## PtNi2PdFe [P1]
DFT (r2SCAN) results
unit cell volume (Z = 2): 128.6 Å³